DFT results

| compound | symmetry | case | theory | remark | result |
|---|---|---|---|---|---|
| TaIrGe | F-43m, cubic | - | GGA-PBEsol | - | static dielectric constant ε0 25.8 |
| Cs2LaPu3O12 | C2/m, monoclinic | - | r2SCAN+U | - | energy above the hull (EAH) 24 meV/atom; D_calc 6.72 g/cm³ |
| MgLaNO | Pmc21 | - | MACE-MPA-0 (machine-learned potential) | - | G_Hill 23.88 GPa; VRH-averaged elastic modulus E 65.54 GPa; Voigt-Reuss-Hill Poisson ratio ν_VRH 0.372; speed of sound (longitudinal, polycrystalline) 4.948 km/s; transverse wave speed cT in a polycrystalline solid 2.231 km/s; elastic Debye temperature θD 292.9 K |
| YPd8Pt4 | I4/mmm | - | r2SCAN meta-GGA | - | calculated band-gap energy 0.00 eV |
| Y3In5 | Cmmm, orthorhombic | - | r2SCAN meta-GGA | - | real relative permittivity (n² − k²) at 633 nm -3.0; ε2 at 633 nm 22 |
| Pd(001) on HfO2(001) (tetragonal zirconia structure) | - | - | r2SCAN+rVV10 with HSE06 band edges | - | n-type barrier height 2.32 eV |
| Hf6Co4Cu5Au | Amm2, orthorhombic | under an applied pressure of 16 GPa | HSE06 hybrid DFT | - | V/N 14.4 Å³/atom |
| ordered AlP0.5As0.25Sb0.25 | Amm2, orthorhombic | (001) in-plane biaxial strain of +1.5%, no out-of-plane cell relaxation | rSCAN | - | total energy per atom referenced to zero strain 5.318 meV/atom; mean biaxial stress (tension positive) 2.424 GPa |
| Sc2ZnN | Cmcm, orthorhombic | - | Meep, on r2SCAN | - | WGP extinction ratio at 365 nm 17.8 dB; transmission of the wire grid at 365 nm 64 % |
| Ti2Al2C | P-3m1, trigonal | - | r2SCAN+rVV10 | - | shear modulus 100 GPa; elastic modulus 239 GPa |
| KTlCl4 | I41/a | holes | r2SCAN+SOC | The holes are so heavy that they may hop rather than move in bands, which the calculation assumes | Seebeck coefficient at 300 K and a carrier concentration of 1e+18 cm⁻³ 756 μV/K; Seebeck coefficient at 300 K and a carrier concentration of 1e+19 cm⁻³ 557 μV/K; Seebeck coefficient at 300 K and a carrier concentration of 1e+20 cm⁻³ 360 μV/K; Seebeck coefficient at 300 K and a carrier concentration of 1e+21 cm⁻³ 167 μV/K |
| α-BaAlF5 | - | - | r2SCAN meta-GGA | - | NLO coefficient d_powder 0.11 pm/V; largest nonlinear optical coefficient d with fundamental and second harmonic polarised in the same direction 0.16 pm/V; nonlinear optical Miller delta δM 0.065 pm/V |
| SrCu4Ge2 | Cmmm, orthorhombic | - | r2SCAN meta-GGA | - | real relative permittivity (n² − k²) at 633 nm -7.2; ε2 at 633 nm 13 |
| Sr3Pd4Al7 | C2/m, monoclinic | - | r2SCAN meta-GGA | - | mean net atomic charge of Sr from Bader analysis 1.35 e; mean net atomic charge of Pd from Bader analysis -2.44 e; mean net atomic charge of Al from Bader analysis 0.82 e |
| Pd2TeSeO6 | Cm | +2% uniaxial strain along [010] | mBEEF | doubtful | mh* (harmonic average over directions) 2.444 m0 |
| Cu3VS4 (110) with a SrRuO3 (100) overlayer | - | - | r2SCAN+rVV10 | - | smallest cross-interface atomic separation 1.93 Å; potential step due to the interface dipole -0.89 eV |
| Ca5P3H | P63/mcm | - | r2SCAN meta-GGA | - | effective mass of electrons 1.20 m0 |
| monoclinic Al2O3 (100) with a LaZn5 (10-10) overlayer | - | - | r2SCAN+rVV10 | - | smallest cross-interface atomic separation 2.57 Å; potential step due to the interface dipole 0.150 eV |
| Fm-3m BaF2(110) on Imma MgB7(011) | - | - | r2SCAN+rVV10 with HSE06 band edges | - | valence band offset ΔEv (positive if lower in MgB7) -4.02 eV; conduction band offset ΔEc (positive if lower in MgB7) 2.66 eV |
| Ir/AlGaAs2 (110) contact | - | - | r2SCAN with HSE06 band edges | this method failed a lab check: a barrier's change between two contacts on one III–V crystal; this method failed a lab check: a barrier's change between two nitrides or other such compounds on Si or Ge | n-type barrier height 0.746 eV; p-type barrier height 0.993 eV |
| BiAlO4 | Cmmm | - | r2SCAN+rVV10 | - | D_calc 7.49 g/cm³; energy above the lowest-energy combination of other phases 89 meV/atom; cohesive energy (E_coh) 4.86 eV atom⁻¹ |
| La2RhS | Cmcm, orthorhombic | - | r2SCAN+rVV10 | - | elastic tensor component C44 31.3 GPa; elastic tensor component C55 58.1 GPa; elastic tensor component C66 18.6 GPa |
| CaRhFeP2 | I-4m2, tetragonal | - | MACE-MPA-0 (machine-learned potential) | - | V/N 15.1 Å³/atom |
| Ba8In3Ga2 | Cmmm, orthorhombic | - | r2SCAN meta-GGA | - | mean Ba Bader volume 37.1 Å^3; mean In Bader volume 55.8 Å^3; mean Ga Bader volume 58.7 Å^3 |